HSE06 + spin-orbit coupling gives n-type carriers in In2STe2 (No. 109) a highest power factor over relaxation time (300 K) of 12 ×10¹⁰ W/(m K² s), a highest power factor over relaxation time (600 K) of 28 ×10¹⁰ W/(m K² s) and a highest power factor over relaxation time (900 K) of 39 ×10¹⁰ W/(m K² s).
r²SCAN + spin-orbit coupling predicts that n-type carriers in OSe3Te (No. 1) (remark: The undoped crystal's own electrons and holes change the coefficient by 10 μV/K or more up to 10¹⁸ per cm³ at 900 K, and the second set's often at heavier doping and lower temperature too. Those values hang on the gap, and on giving electrons and holes the same relaxation time. r2SCAN usually makes a gap too narrow. HSE06 gives these bands a gap of 1.70 eV) has a highest power factor over relaxation time (300 K) of 9.4 ×10¹⁰ W/(m K² s), a highest power factor over relaxation time (600 K) of 18 ×10¹⁰ W/(m K² s) and a highest power factor over relaxation time (900 K) of 21 ×10¹⁰ W/(m K² s).
r²SCAN + spin-orbit coupling predicts that n-type carriers in LuOBr (lutetium oxide bromide) (No. 129) has a highest power factor over relaxation time (with a coefficient of at least 100 microvolt per K, 300 K) of 3.7 ×10¹⁰ W/(m K² s) and a highest power factor over relaxation time (with a coefficient of at least 100 microvolt per K, 600 K) of 12 ×10¹⁰ W/(m K² s).
r²SCAN + spin-orbit coupling gives n-type carriers in ordered BaAgAs0.5P0.5 (No. 187) (remark: The undoped crystal's own electrons and holes change the coefficient by 10 μV/K or more up to 10¹⁹ per cm³ at 600 K and up to 10¹⁹ at 900 K, and the second set's often at heavier doping and lower temperature too. Those values, of which some even have their sign reversed, hang on the gap, and on giving electrons and holes the same relaxation time. r2SCAN usually makes a gap too narrow. HSE06 gives these bands a gap of 0.74 eV) a highest power factor over relaxation time (300 K) of 21 ×10¹⁰ W/(m K² s), a highest power factor over relaxation time (600 K) of 60 ×10¹⁰ W/(m K² s) and a highest power factor over relaxation time (900 K) of 97 ×10¹⁰ W/(m K² s).
r²SCAN + spin-orbit coupling predicts that n-type carriers in YOF (yttrium oxide fluoride) (No. 62) has a highest power factor over relaxation time (300 K) of 19 ×10¹⁰ W/(m K² s), a highest power factor over relaxation time (600 K) of 42 ×10¹⁰ W/(m K² s) and a highest power factor over relaxation time (900 K) of 58 ×10¹⁰ W/(m K² s).
r²SCAN + spin-orbit coupling gives hole transport in IrSi3Sm (No. 107) (remark: The undoped crystal's own electrons and holes change the coefficient by 10 μV/K or more up to 10²¹ per cm³ at 300 K, up to 10²¹ at 600 K and up to 10²¹ at 900 K, and the second set's often at heavier doping and lower temperature too. Those values hang on the overlap, and on giving electrons and holes the same relaxation time. In the DFT code and without spin-orbit coupling, HSE06 gives these bands no gap) a highest power factor over relaxation time (300 K) of 0.54 ×10¹⁰ W/(m K² s), a highest power factor over relaxation time (600 K) of 1.1 ×10¹⁰ W/(m K² s) and a highest power factor over relaxation time (900 K) of 1.6 ×10¹⁰ W/(m K² s).
HSE06 + spin-orbit coupling gives hole transport in ZrMo2O8 (zirconium(IV) molybdate) (No. 12) a highest power factor over relaxation time (300 K) of 11 ×10¹⁰ W/(m K² s), a highest power factor over relaxation time (600 K) of 23 ×10¹⁰ W/(m K² s) and a highest power factor over relaxation time (900 K) of 28 ×10¹⁰ W/(m K² s).
r²SCAN + spin-orbit coupling predicts that n-type carriers in Mg2Nb2O7 (No. 2) (remark: The electrons are so heavy that they may hop rather than move in bands, which the calculation assumes) has a highest power factor over relaxation time (300 K) of 6.6 ×10¹⁰ W/(m K² s), a highest power factor over relaxation time (600 K) of 7.4 ×10¹⁰ W/(m K² s) and a highest power factor over relaxation time (900 K) of 7.2 ×10¹⁰ W/(m K² s).
r²SCAN + spin-orbit coupling gives n-type carriers in ZnMoO4 (zinc molybdenum oxide) (No. 2) (remark: The electrons are so heavy that they may hop rather than move in bands, which the calculation assumes) a highest power factor over relaxation time (300 K) of 5.1 ×10¹⁰ W/(m K² s) and a highest power factor over relaxation time (600 K) of 6.3 ×10¹⁰ W/(m K² s).
r²SCAN + spin-orbit coupling predicts that hole transport in BeF4KLi (No. 173) (remark: The holes are so heavy that they may hop rather than move in bands, which the calculation assumes) has a highest power factor over relaxation time (300 K) of 11 ×10¹⁰ W/(m K² s) and a highest power factor over relaxation time (600 K) of 9.9 ×10¹⁰ W/(m K² s).
r²SCAN + spin-orbit coupling gives hole transport in ordered In0.5Ga0.5Sb (No. 122) (remark: The undoped crystal's own electrons and holes change the coefficient by 10 μV/K or more up to 10¹⁸ per cm³ at 300 K, up to 10¹⁹ at 600 K and up to 10¹⁹ at 900 K, and the second set's often at heavier doping and lower temperature too. Those values, of which some even have their sign reversed, hang on the gap, and on giving electrons and holes the same relaxation time. r2SCAN usually makes a gap too narrow. HSE06 gives these bands a gap of 0.39 eV) a highest power factor over relaxation time (with a coefficient of at least 100 microvolt per K, 600 K) of 12 ×10¹⁰ W/(m K² s) and a highest power factor over relaxation time (with a coefficient of at least 100 microvolt per K, 900 K) of 27 ×10¹⁰ W/(m K² s).
HSE06 + spin-orbit coupling predicts that hole transport in Cs2SiF6 (caesium hexafluorosilicate) (No. 225) (remark: The holes are so heavy that they may hop rather than move in bands, which the calculation assumes) has a highest power factor over relaxation time (300 K) of 0.80 ×10¹⁰ W/(m K² s), a highest power factor over relaxation time (600 K) of 0.48 ×10¹⁰ W/(m K² s) and a highest power factor over relaxation time (900 K) of 0.49 ×10¹⁰ W/(m K² s).
HSE06 + spin-orbit coupling gives hole transport in KS2Y (No. 166) a highest power factor over relaxation time (300 K) of 8.7 ×10¹⁰ W/(m K² s), a highest power factor over relaxation time (600 K) of 22 ×10¹⁰ W/(m K² s) and a highest power factor over relaxation time (900 K) of 42 ×10¹⁰ W/(m K² s).
r²SCAN + spin-orbit coupling predicts that hole transport in tetragonal indium(II) telluride (remark: The undoped crystal's own electrons and holes change the coefficient by 10 μV/K or more up to 10¹⁹ per cm³ at 300 K, up to 10²⁰ at 600 K and up to 10²⁰ at 900 K, and the second set's often at heavier doping and lower temperature too. Those values, of which some even have their sign reversed, hang on the overlap, and on giving electrons and holes the same relaxation time. r2SCAN can close a real gap. HSE06 gives these bands a gap of 0.15 eV) has a highest power factor over relaxation time (300 K) of 2.4 ×10¹⁰ W/(m K² s), a highest power factor over relaxation time (600 K) of 5.7 ×10¹⁰ W/(m K² s) and a highest power factor over relaxation time (900 K) of 9.1 ×10¹⁰ W/(m K² s).
r²SCAN + spin-orbit coupling predicts that n-type carriers in ordered Ba1.5Sr0.5ZnWO6 (No. 160) has a highest power factor over relaxation time (300 K) of 17 ×10¹⁰ W/(m K² s), a highest power factor over relaxation time (600 K) of 26 ×10¹⁰ W/(m K² s) and a highest power factor over relaxation time (900 K) of 27 ×10¹⁰ W/(m K² s).
r²SCAN + spin-orbit coupling predicts that hole transport in AsBaO6V (No. 14) has a highest power factor over relaxation time (300 K) of 10 ×10¹⁰ W/(m K² s).